First-principles data

Fe2Pt2PdMn2Ni [C2/m] by r2SCAN -> unit cell volume (16 atoms) 223.0 Å³, volume per atom 13.94 Å³
Li4CdGe2TeSe6 [Cc] by r2SCAN -> unit cell volume 1417 Å³, number of atoms in the cell 56, volume per atom 25.30 Å³
PbZnF₆ [R3̄] by optB88-vdW -> unit cell volume (hexagonal axes, 24 atoms) 327.2 Å³
Ga₅InBAs₇ [R3m] by r²SCAN+rVV10 -> unit cell volume (hexagonal axes, Z = 3) 925.2 Å³
Hg5S2Se2Te [Imm2] by LDA -> unit cell volume (20 atoms) 564.4 Å³
Zn₃SiGe₂P₆ [C2] by vdW-DF-cx -> unit cell volume 468.5 Å³, number of formula units Z 2
FeSbO₂F₂ [C2/c] by r²SCAN+U -> unit cell volume 318.2 Å³, number of formula units Z 4
Hf₂N [P4₂/mnm] by PBE -> unit cell volume (Z = 2) 92.91 Å³